DFT results

[DFT (r2SCAN)] SrBi2ZrO6 (R3): electron effective mass in the ab plane = 1.2 mₑ, electron mass parallel to the c-axis = 0.79 mₑ